Calculated properties

## Bi2Sn2Te5 in P-3m1, electrons
HSE06 with spin–orbit coupling results
thermopower at 900 K for a doping level of 1e+18 cm⁻³: 90 uV/K
thermopower at 900 K for a doping level of 1e+19 cm⁻³: 81 uV/K
thermopower at 900 K for a doping level of 1e+20 cm⁻³: -12 uV/K

## Sr$_2$CAs$_2$ClBr in Cm
r2SCAN meta-GGA results
lowest ω$_{opt}$(Γ) (< 0 if imaginary): 37.23 cm⁻¹

## Ba3CoTa2O9 in P-3m1
r2SCAN+U results
Curie–Weiss θ: -2.8 K

## SnGe$_4$C in Cm, -1% uniaxial strain parallel to [001]
DFT (PBEsol) results
average volume per atom: 20.2 Å³ per atom

## WRh$_5$Ga$_4$ in P4/mmm
r2SCAN meta-GGA results
avg. Im ε$_{inter}$ for λ from 800 to 2500 nm: 35

## Li$_2$MgSnTe$_4$ in I$\bar{4}$
DFT-LDA results
remark: doubtful
electron band mass: 0.36 m_0

## ordered MgSn$_{0.5}$Si$_{0.5}$P$_2$ in I$\bar{4}$
AFQMC on cohesion (against r2SCAN) results
ΔE$_{coh}$ (AFQMC − DFT): 0.06 eV/atom

## Ba(BrO3)2 in C2/c, holes
r2SCAN with spin–orbit coupling results
remark: The holes are so heavy that they may hop rather than move in bands, which the calculation assumes
(S²σ/τ)_max at T = 300 K: 13 ×10¹⁰ W/(m K² s)
(S²σ/τ)_max at T = 600 K: 13 ×10¹⁰ W/(m K² s)
(S²σ/τ)_max at T = 900 K: 12 ×10¹⁰ W/(m K² s)

## LaAuSi in P$\bar{6}$m2
r2SCAN meta-GGA results
optical dielectric constant (real part, 633 nm): 2.1
imaginary part of the dielectric function at 633 nm: 8.9

## Cs$_4$Au$_3$As in Pmm2
r2SCAN meta-GGA results
optical reflectivity R at 450 nm: 35 %
optical reflectivity R at 550 nm: 28 %
optical reflectivity R at 633 nm: 31 %
optical reflectivity R at 650 nm: 31 %

## Fe7RuO12 in P1
r2SCAN+U results
highest magnetic moment on any atom: 3.89 Bohr magnetons
volume magnetization μ$_{0M}$: 0.23 T
E(lowest non-FM order) − E(FM): -186 meV per magnetic atom

## CaGa$_2$As$_2$O$_7$ in R32, neutral vacant As site, 36 atoms per supercell
r2SCAN+D4 results
net spin magnetic moment per cell: 3 Bohr magnetons
largest local spin magnetic moment μ$_{spin}$: 0.620 Bohr magnetons

## Sr(OH)At in Pnma
r2SCAN meta-GGA results
⟨V$_{Bader}$⟩(Sr): 19.7 Å³
⟨V$_{Bader}$⟩(O): 17.7 Å³
⟨V$_{Bader}$⟩(H): 3.2 Å³
⟨V$_{Bader}$⟩(At): 54.0 Å³

## layered perovskite NaYTiO$_4$ in Pbcm
r2SCAN with spin–orbit coupling results
magnitude of the valence-band spin splitting: 0.00 meV
spin-splitting coefficient α$_{VB}$: 0.00 eV Å
conduction-band spin splitting Δ$_c$: 0.00 meV
CB spin-splitting coefficient α: 0.00 eV Å

## strontium hafnate in Pnma
HSE06 hybrid DFT results
magnetic moment per atom: 0.00 μB/atom

## La3ZnAl3Ge2 in P-62m
r2SCAN meta-GGA results
shear elastic modulus: 26.2 GPa
elastic modulus (E): 69.8 GPa
Poisson's ratio ν: 0.34
mass density: 5.68 g cm⁻³
hydrostatic bulk modulus: 69.9 GPa
universal elastic anisotropy (A$_U$): 6.1